formula  symmetry  case  functional  remark  result
SnMgLa2  Fm-3m, cubic  -  r2SCAN  -  mean Bader basin volume (La) 28.1 Å³; mean Bader basin volume (Mg) 24.1 Å³; mean Bader basin volume (Sn) 42.2 Å³
Nb4BaO11  P6322, hexagonal  electrons in the conduction band  HSE06 + SOC  -  highest power factor over relaxation time (300 K) 12 ×10¹⁰ W/(m K² s); highest power factor over relaxation time (600 K) 19 ×10¹⁰ W/(m K² s); highest power factor over relaxation time (900 K) 22 ×10¹⁰ W/(m K² s)
monoclinic ZrLi2O3  C2/c, monoclinic  -  r2SCAN  -  electron density of states mass 0.94 m_e; effective density of conduction states at 300 K 2.3e+19 per cm³; distance to the next conduction band 1.10 eV; hole mass 2.3 m_e; hole density of states mass 3.0 m_e; effective density of valence states at 300 K 1.3e+20 per cm³
BiMg2BaSb  P3m1, trigonal  -  HSE06  -  computed least direct gap 1.55 eV; computed band gap with spin-orbit coupling 0.74 eV; computed least direct gap with spin-orbit coupling 1.05 eV
HfZnSr2Se5  Cmc21, orthorhombic  -  HSE06  -  computed least direct gap 1.44 eV; computed band gap with spin-orbit coupling 1.27 eV; computed least direct gap with spin-orbit coupling 1.35 eV
CoZr6As2(11-20) surface  P-62m, hexagonal  top layer Zr, then 2 Zr  r2SCAN  -  work function 3.80 eV
TmPbTlCl6  P-31c, trigonal  -  r²SCAN+rVV10  -  volume 31.9 Å³/atom
CdI2-type CoO2  -  -  r²SCAN+U+rVV10 and HSE06  -  electronic permittivity 8.28; ionic permittivity 3.52; refractive index 2.88; birefringence 1.462; reflectance below the gap 0.235; electronic polarisability 5.00 Å³ per formula unit
PtAg2TlBr8  P-1, triclinic  -  r²SCAN+rVV10  -  field gradient Vzz (Tl) 17.3 ×10²¹ V/m²; field gradient's asymmetry (Tl) 0.79; field gradient Vzz (Ag) -6.40 ×10²¹ V/m²; field gradient's asymmetry (Ag) 0.39
P213 CoSi(111) on Fm-3m UN2(111)  -  -  r²SCAN+rVV10 with HSE06 band edges  this method failed a lab check: a barrier's change between two metals on one substrate  electron barrier 0.232 eV; hole barrier 1.11 eV
InHgPSe  R3m, rhombohedral  -  the Bethe-Salpeter equation for an X-ray absorption spectrum (on r²SCAN's bands)  -  cross-section at the first peak of the P K edge by the Bethe-Salpeter equation 0.32 Mb
AuPdBa2P2  P-6m2, hexagonal  at a pressure of 4 GPa  MS-PBEl  doubtful: the average over energy may be far from the value at the Fermi level itself, and can even change the other way  density of states within about 0.2 eV of the Fermi level 0.185 states/eV per atom
ordered GeS1.5Se0.5  Cm, monoclinic  -  vdW-DF-C09  -  hole mass (harmonic mean over directions) 1.261 m_e
SnWSeS3  -  two-dimensional crystal, lattice parameters set to WReSeS3 values  LDA  -  density of states within about 0.2 eV of the Fermi level 0.452 states/eV per atom
PdCo2Y2  I4/mmm, tetragonal  -  PBEsol  -  formation energy -0.20 eV/atom
Ca2PdO4  Cmmm  -  r2SCAN  -  lowest optical phonon at the zone centre (negative if imaginary) 131.9 cm⁻¹; mean electronic relative permittivity 4.598; long-wavelength refractive index (mean over directions) 2.144